formula, space group, theory, net magnetic moment [μB per formula unit]
Ba2GdTaO6 (barium gadolinium tantalate), "Fm-3m, No. 225", r²SCAN, 7.0
Sn2AuBaGe, "I4mm, No. 107", GGA-PBE, 0.00